Simulation summary

r²SCAN gives CaMgTa4O10 in Amm2, #38 a cell volume (Z = 2) of 476.7 Å³ and a volume per atom of 14.90 Å³.
GGA-PBE predicts that Hf2CoPd2Si4 in Imm2 has a cell volume (18 atoms) of 305.6 Å³.
PBE+D3(BJ) predicts that ordered Cd0.5Mg0.5Cl2 in C2/m, #12 has a cell volume of 284.8 Å³ and a number of atoms in the cell of 12.
r2SCAN+rVV10 predicts that CuTe2 in C2/m has a cell volume (6 atoms) of 143.3 Å³.
rVV10 predicts that PbGeSe2 in Pmn21 has a cell volume of 222.9 Å³ and a number of formula units Z of 2.
GAM predicts that Rb2K2CdBi2 in R-3m, #166 has a cell volume (hexagonal axes) of 1136 Å³, a number of atoms in the cell of 21 and a volume per atom of 54.09 Å³.
optB86b-vdW predicts that CdI2-type TiCl2 in P-3m1 has a cell volume (Z = 1) of 58.86 Å³.
HSE predicts that NaLiSiN2 in Ima2, #46 has a cell volume of 255.2 Å³, a number of formula units Z of 4 and a volume per atom of 12.76 Å³.